Within r2SCAN+SOC, ZrCuSiP (space group P4/nmm) (remark: The undoped crystal's own electrons and holes change the coefficient by 10 μV/K or more up to 10²¹ per cm³ at 300 K, up to 10²¹ at 600 K and up to 10²¹ at 900 K, and the second set's often at heavier doping and lower temperature too. Those values, of which some even have their sign reversed, hang on the overlap, and on giving electrons and holes the same relaxation time. r2SCAN can close a real gap. HSE06 gives these bands no gap) is found to have a relaxation-time-normalized electrical conductivity of the undoped crystal parallel to the a axis at 300 K of 280 ×10¹⁸ per Ω m s, a relaxation-time-normalized electrical conductivity of the undoped crystal parallel to the a axis at 600 K of 270 ×10¹⁸ per Ω m s, a relaxation-time-normalized electrical conductivity of the undoped crystal parallel to the a axis at 900 K of 260 ×10¹⁸ per Ω m s, an intrinsic electrical conductivity in the c direction divided by the relaxation time at 300 K of 98 ×10¹⁸ per Ω m s, an intrinsic electrical conductivity in the c direction divided by the relaxation time at 600 K of 99 ×10¹⁸ per Ω m s and an intrinsic electrical conductivity in the c direction divided by the relaxation time at 900 K of 100 ×10¹⁸ per Ω m s.
Within r2SCAN+SOC, Cd4OS3 (space group Pmn21) (remark: The undoped crystal's own electrons and holes change the coefficient by 10 μV/K or more up to 10¹⁸ per cm³ at 900 K, and the second set's often at heavier doping and lower temperature too. Those values hang on the gap, and on giving electrons and holes the same relaxation time. r2SCAN usually makes a gap too narrow. HSE06 gives these bands a gap of 1.77 eV) is found to have a relaxation-time-normalized electrical conductivity of the undoped crystal parallel to the a axis at 600 K of 8.8e-05 ×10¹⁸ per Ω m s, a relaxation-time-normalized electrical conductivity of the undoped crystal parallel to the a axis at 900 K of 0.0067 ×10¹⁸ per Ω m s, an undoped electrical conductivity over relaxation time along the b axis at 600 K of 8.4e-05 ×10¹⁸ per Ω m s, an undoped electrical conductivity over relaxation time along the b axis at 900 K of 0.0065 ×10¹⁸ per Ω m s, an intrinsic electrical conductivity in the c direction divided by the relaxation time at 600 K of 8.8e-05 ×10¹⁸ per Ω m s and an intrinsic electrical conductivity in the c direction divided by the relaxation time at 900 K of 0.0070 ×10¹⁸ per Ω m s.
Ba4SrTe5 (space group R-3m) was studied in r2SCAN+SOC, where its undoped electrical conductivity over relaxation time at 900 K equals 0.00022 ×10¹⁸ per Ω m s.
ordered Hg0.5Zn0.5Se (space group Cm) was studied in r2SCAN+SOC (remark: The undoped crystal's own electrons and holes change the coefficient by 10 μV/K or more up to 10¹⁸ per cm³ at 600 K and up to 10¹⁹ at 900 K, and the second set's often at heavier doping and lower temperature too. Those values, of which some even have their sign reversed, hang on the gap, and on giving electrons and holes the same relaxation time. r2SCAN usually makes a gap too narrow. HSE06 gives these bands a gap of 0.84 eV), where its ratio of electrical conductivity to relaxation time along the highest-conductivity axis at 300 K without doping equals 0.0019 ×10¹⁸ per Ω m s, its ratio of electrical conductivity to relaxation time along the highest-conductivity axis at 600 K without doping equals 0.13 ×10¹⁸ per Ω m s, its ratio of electrical conductivity to relaxation time along the highest-conductivity axis at 900 K without doping equals 0.65 ×10¹⁸ per Ω m s, its second-largest eigenvalue of the σ/τ tensor at zero doping and 300 K equals 0.0015 ×10¹⁸ per Ω m s, its second-largest eigenvalue of the σ/τ tensor at zero doping and 600 K equals 0.11 ×10¹⁸ per Ω m s and its second-largest eigenvalue of the σ/τ tensor at zero doping and 900 K equals 0.57 ×10¹⁸ per Ω m s.